Calculated properties

r²SCAN gives hexagonal rhodium monoboride a cell volume V (Z = 2) of 40.39 Å³.
r²SCAN gives Li₄Cl₂IBr (I-4, No. 82) a unit-cell volume of 386.3 Å³ and a number of formula units Z of 2.
r²SCAN predicts that Ga₃Ni₁₂Hf (P4/mmm, No. 123) has a cell volume (Z = 1) of 183.4 Å³.
r2SCAN+U gives CoCaO₂ (P-42₁m, No. 113) a conventional cell volume of 101.8 Å³ and a number of formula units Z of 2.